First-principles data

Task: estimate the PBE+D3(BJ)-ATM+SOC result for HfZrNbN3 (P3m1).
Answer: volume of the unit cell (Z = 2) 136.1 Å³

Task: estimate the r²SCAN result for Mn10Ge3Si3 (P-62m).
Answer: volume of the unit cell (16 atoms) 212.5 Å³ and volume per atom 13.28 Å³

Q: What does WC give for La2YFe2RuSi6 (C2/m)?
A: The volume of the unit cell is 424.7 Å³ and the number of formula units Z is 2.

Q: What does GGA-PBE give for LiBeP (P4/nmm)?
A: The volume of the unit cell is 77.92 Å³ and the number of formula units Z is 2.

Q: What does HSEsol give for Bi2Ge3O9 (P6_3/m)?
A: The volume of the unit cell is 411.6 Å³, the number of formula units Z is 2 and the volume per atom is 14.70 Å³.

Task: estimate the r²SCAN result for Fe4GeAs3 (R3).
Answer: volume of the unit cell (hexagonal axes, Z = 3) 351.4 Å³

Q: What does r²SCAN give for Nb2Ag (Fmmm)?
A: The volume of the unit cell is 211.3 Å³ and the number of formula units Z is 4.

Q: What does r2SCAN+rVV10 give for KSn2SbTe4 (C2/m)?
A: The volume of the unit cell (Z = 2) is 544.2 Å³.

Task: estimate the GGA-PBE result for K2Mo2O7 (P-1).
Answer: volume of the unit cell 375.5 Å³ and number of atoms in the cell 22

Task: estimate the GGA-PBEsol result for Mn3FeNi4 (P4/mmm).
Answer: volume of the unit cell (Z = 1) 92.74 Å³

Task: estimate the r2SCAN+D4 result for Ti2PTe2 (R-3m).
Answer: volume of the unit cell (hexagonal axes, Z = 3) 334.9 Å³

Q: What does r²SCAN give for Li2GaAlSe4 (I-42m)?
A: The volume of the unit cell is 367.2 Å³ and the number of formula units Z is 2.

Q: What does HSE give for La6Co2Mn (P-31m)?
A: The volume of the unit cell (Z = 1) is 278.8 Å³.

Q: What does r²SCAN give for Zn5Se2Te3 (Imm2)?
A: The volume of the unit cell is 522.2 Å³ and the number of formula units Z is 2.

Q: What does HISS give for dirubidium uranium hexafluoride (Rb2UF6) (P-62m)?
A: The volume of the unit cell is 152.3 Å³ and the number of atoms in the cell is 9.

Q: What does PET-OMat-S (machine-learned potential) give for MnPt4Pd3 (I4/mmm)?
A: The volume of the unit cell is 244.0 Å³ and the number of formula units Z is 2.

Task: estimate the r2SCAN+rVV10 result for Zn3PtO5 (Pmn2_1).
Answer: volume of the unit cell (Z = 2) 202.0 Å³

Q: What does SevenNet-l3i5 (machine-learned potential) give for BaAl2HfO6 (P4/mmm)?
A: The volume of the unit cell (Z = 1) is 106.3 Å³.

Q: What does GGA-PBEsol give for KCd2 (Fd-3m)?
A: The volume of the unit cell (Z = 8) is 679.9 Å³.

Task: estimate the r2SCAN+U result for In2MoO6 (P4_2/mnm).
Answer: volume of the unit cell (18 atoms) 221.4 Å³

Task: estimate the r²SCAN result for GaZr3N5 (Cm).
Answer: volume of the unit cell 1755 Å³ and number of formula units Z 16

Task: estimate the r2SCAN0 result for Na2Hf3O6(O2) (P2_1/m).
Answer: volume of the unit cell 409.5 Å³ and number of formula units Z 2

Q: What does r²SCAN give for Ti2Cd (P6_3/mmc)?
A: The volume of the unit cell is 110.8 Å³, the number of atoms in the cell is 6 and the volume per atom is 18.47 Å³.

Task: estimate the r²SCAN result for Zn3Hg3S4Te2 (P3m1).
Answer: volume of the unit cell 307.1 Å³, number of formula units Z 1 and volume per atom 25.59 Å³